First-principles data

Al<sub>2</sub>Au<sub>4</sub>MgMn in R-3m; r2SCAN meta-GGA; bulk modulus B<sub>0</sub>: 124 GPa
Ge<sub>3</sub>Y in I4/mmm; HSE06 hybrid DFT; bulk modulus B<sub>0</sub>: 70 GPa
Ba3LaS4 in P2/c; r2SCAN+rVV10; bulk modulus B<sub>0</sub>: 55 GPa
CO<sub>5</sub>Sc<sub>6</sub> in C2/m; r2SCAN meta-GGA; bulk modulus B<sub>0</sub>: 184 GPa
La2Pt3Sn5 in Cmc21; r2SCAN meta-GGA; bulk modulus B<sub>0</sub>: 98 GPa
AlLa<sub>3</sub> in Pm-3m; r2SCAN meta-GGA; bulk modulus B<sub>0</sub>: 39 GPa
C<sub>3</sub>ScZr<sub>2</sub> in C2/m; r2SCAN meta-GGA; bulk modulus B<sub>0</sub>: 204 GPa
ErPt<sub>2</sub>Sn in P6<sub>3</sub>/mmc; r2SCAN meta-GGA; bulk modulus B<sub>0</sub>: 147 GPa
HfO<sub>3</sub>Zr<sub>2</sub> in P-62m; r2SCAN meta-GGA; bulk modulus B<sub>0</sub>: 212 GPa
CdCoGd<sub>4</sub> in F-43m; r2SCAN meta-GGA; bulk modulus B<sub>0</sub>: 50 GPa
cesium dichlorobromide in R-3m; r2SCAN meta-GGA; bulk modulus B<sub>0</sub>: 13 GPa
GeRh<sub>2</sub>Sb in Pmc2<sub>1</sub>; DFT (PBEsol); bulk modulus B<sub>0</sub>: 162 GPa
AlInZr<sub>2</sub> in P4/mmm; HSE06 hybrid DFT; bulk modulus B<sub>0</sub>: 105 GPa
Sb<sub>2</sub>Ti<sub>8</sub>Zn in C2/m; PET-MAD-S 1.6 (machine-learned potential); bulk modulus B<sub>0</sub>: 101 GPa
Ge<sub>3</sub>Ir<sub>4</sub>Y<sub>2</sub>Zn in P-4m2; r2SCAN meta-GGA; bulk modulus B<sub>0</sub>: 171 GPa
Br<sub>6</sub>Li<sub>2</sub>NaP in R-3; PET-OMat-S (machine-learned potential); bulk modulus B<sub>0</sub>: 16 GPa
AsB<sub>5</sub>N<sub>2</sub>P<sub>2</sub> in I-4m2; PET-OMat-S (machine-learned potential); bulk modulus B<sub>0</sub>: 191 GPa
AlNiPt<sub>2</sub> in Cmmm; r2SCAN meta-GGA; bulk modulus B<sub>0</sub>: 221 GPa
Al<sub>2</sub>LaPtZn in I4mm; DFT (PBEsol); bulk modulus B<sub>0</sub>: 98 GPa
AuNTiZr<sub>2</sub> in P4/mmm; r2SCAN meta-GGA; bulk modulus B<sub>0</sub>: 173 GPa
CaZn in Pnma; r2SCAN meta-GGA; bulk modulus B<sub>0</sub>: 34 GPa
Au<sub>4</sub>InSrZn in I-4m2; DFT (PBEsol); bulk modulus B<sub>0</sub>: 97 GPa
B<sub>2</sub>Mo<sub>4</sub>SiTc in Fmm2; r2SCAN meta-GGA; bulk modulus B<sub>0</sub>: 286 GPa
Y2Si in Cmcm; r2SCAN meta-GGA; bulk modulus B<sub>0</sub>: 63 GPa